Calculated properties

HSE06 hybrid DFT gives Rb2Po5 (C2/m) a computed band gap with spin-orbit coupling of 0.00 eV.
HSE06 hybrid DFT gives a chemically disordered alloy of BiAs0.25V0.75O4 (I41/a, no. 88) a computed band gap with spin-orbit coupling of 3.36 eV, a computed least direct gap of 3.55 eV, a computed gap bowing of 0.81 eV and a bowing with spin-orbit coupling of 0.34 eV.
r2SCAN meta-GGA gives Ba8PdPtAu2 (P2/m, no. 10) a computed band gap with spin-orbit coupling of 0.00 eV.
r2SCAN meta-GGA gives Zr2MnAu (P4/mmm, no. 123) a computed band gap with spin-orbit coupling of 0.00 eV.
r2SCAN meta-GGA predicts that Sc2MgHf2 (P-3m1, no. 164) has a computed band gap with spin-orbit coupling of 0.00 eV.
r2SCAN meta-GGA predicts that MgIrPtB (Amm2, no. 38) has a computed band gap with spin-orbit coupling of 0.00 eV.
r2SCAN meta-GGA gives Mg3PdPt (Cmcm) a computed band gap with spin-orbit coupling of 0.00 eV.
r2SCAN+rVV10 gives Ag2HgGeTe2Se2 (Fmm2, no. 42) a computed band gap with spin-orbit coupling of 0.00 eV.
r2SCAN meta-GGA predicts that La2Au3Si (Pmm2, no. 25) has a computed band gap with spin-orbit coupling of 0.00 eV.
r2SCAN meta-GGA predicts that HfPdAl (Pnma, no. 62) has a computed band gap with spin-orbit coupling of 0.00 eV.
r2SCAN meta-GGA predicts that SrY2Sn2 (P4/mbm) has a computed band gap with spin-orbit coupling of 0.00 eV.
HSEsol predicts that Mg8Cd23ZnSe32 (P-42m, no. 111) has a computed band gap with spin-orbit coupling of 1.82 eV, a density of 5.11 g/cm³ and an energy above competing phases of 11 meV/atom.
r2SCAN meta-GGA predicts that Fe2PtCu (P4/mmm, no. 123) has a computed band gap with spin-orbit coupling of 0.00 eV.
r2SCAN meta-GGA predicts that RbNiUS4 (P21/m, no. 11) has a computed band gap with spin-orbit coupling of 0.00 eV.
HSE06 hybrid DFT predicts that Ni5GaSb (P4/mmm) has a computed band gap with spin-orbit coupling of 0.00 eV.
r2SCAN meta-GGA predicts that TbIr2Ge2 (P4/nmm) (remark: 4f levels left out) has a computed band gap with spin-orbit coupling of 0.00 eV.
HSE06 hybrid DFT predicts that BaCuSnAs2 (C2/m, no. 12) has a computed band gap with spin-orbit coupling of 0.00 eV.
r2SCAN meta-GGA predicts that Ti2CoPt (P2/m, no. 10) has a computed band gap with spin-orbit coupling of 0.00 eV.
HSE06 hybrid DFT predicts that EuB2S4 (P21/c, no. 14) has a computed band gap with spin-orbit coupling of 2.68 eV.
r2SCAN meta-GGA gives CaAu6Sn (P-1, no. 2) a computed band gap with spin-orbit coupling of 0.00 eV.
HSE06 hybrid DFT gives HgC12F23 (P-1) a computed band gap with spin-orbit coupling of 5.23 eV.
r2SCAN meta-GGA predicts that AgTeF6 (P-31c, no. 163) has a computed band gap with spin-orbit coupling of 0.00 eV.
HSE06 hybrid DFT gives a chemically disordered alloy of Hf0.111Sn0.889Se2 (P-3m1, no. 164) a computed band gap with spin-orbit coupling of 1.12 eV, a computed least direct gap of 1.67 eV and a computed gap bowing of 1.72 eV.
HSE06 hybrid DFT predicts that a chemically disordered alloy of Sr0.5Ca0.5MoO4 (I41/a, no. 88) has a computed band gap with spin-orbit coupling of 5.06 eV and a computed gap bowing of 0.02 eV.
r2SCAN meta-GGA gives HfNiAl5 (P4/mmm, no. 123) a computed band gap with spin-orbit coupling of 0.00 eV.
r2SCAN meta-GGA predicts that ScHfMn4 (F-43m, no. 216) has a computed band gap with spin-orbit coupling of 0.00 eV.
r2SCAN+rVV10 gives Y6PdBi2 (P-62m, no. 189) a computed band gap with spin-orbit coupling of 0.00 eV.
In the lab, CuGaTe2 (I-42d) shows a band gap of 1.24 eV (chalcopyrite). r2SCAN's bands with HSE06+D3's correction to the gap (with spin-orbit coupling) predicts that chalcopyrite CuGaTe2 (temperature: 300, carriers: holes, doping: 19) has a computed band gap with spin-orbit coupling of 1.40 eV.
r2SCANh gives Ag16BiAl7B8Se32 (P-4, no. 81) a computed band gap with spin-orbit coupling of 1.71 eV.
HSE06 hybrid DFT gives a random alloy of Al0.633Ga0.367N (P63mc) a computed band gap with spin-orbit coupling of 4.60 eV and a computed gap bowing of 0.50 eV.
r2SCAN+rVV10 predicts that Cs2Pd2NpS4 (C2/m, no. 12) has a computed band gap with spin-orbit coupling of 0.00 eV.
r2SCAN meta-GGA gives TaW8 (I4/mmm, no. 139) a computed band gap with spin-orbit coupling of 0.00 eV.